Simulation summary

compound, symmetry, functional, field gradient's asymmetry (Ni), quadrupole coupling size (Ni) [MHz], highest NQR line (Ni) [MHz], field gradient Vzz (P) [×10²¹ V/m²], field gradient's asymmetry (P)
CaMnNiP2, I-4m2, r2SCAN, 0.00, 2.71, 1.36, 6.37, 0.55